First-principles data

At the DFT (r2SCAN) level, tetragonal Hf$_{3}$AuIn$_{2}$ (space group #123) shows a per-atom electron population of the occupied Hf(5d) states of 3.1, an occupied Hf 5d band center relative to the Fermi level of -2.00 eV, a per-atom electron population of the occupied Au(5d) states of 9.5, an occupied Au 5d band center relative to the Fermi level of -5.38 eV, a per-atom electron population of the occupied In(5s) states of 1.0 and an occupied In 5s band center relative to the Fermi level of -6.38 eV.